Computed values

Ti5VMn6 in Immm was studied in r2SCAN meta-GGA (remark: metallic, and in good metals electrons carry most of the heat), where its B/G equals 1.14, its longitudinal acoustic velocity equals 4.82 km s⁻¹, its transverse elastic wave velocity v_t equals 3.07 km s⁻¹, its average sound speed v_avg equals 3.37 km s⁻¹, its Debye characteristic temperature equals 419 K and its minimum lattice thermal conductivity equals 1.1 W/mK.
Mg14TiCu in P-6m2 was studied in r2SCAN meta-GGA (remark: metallic, and in good metals electrons carry most of the heat), where its B/G equals 1.78, its longitudinal acoustic velocity equals 5.94 km s⁻¹, its transverse elastic wave velocity v_t equals 3.37 km s⁻¹, its average sound speed v_avg equals 3.74 km s⁻¹, its Debye characteristic temperature equals 403 K and its minimum lattice thermal conductivity equals 0.92 W/mK.
Within r2SCAN meta-GGA, Hf₆Zn₆O in No. 227 (remark: metallic, and in good metals electrons carry most of the heat) is found to have a B/G of 1.98, a longitudinal acoustic velocity of 4.37 km s⁻¹, a transverse elastic wave velocity v_t of 2.40 km s⁻¹, an average sound speed v_avg of 2.68 km s⁻¹, a Debye characteristic temperature of 316 K and a minimum lattice thermal conductivity of 0.80 W/mK.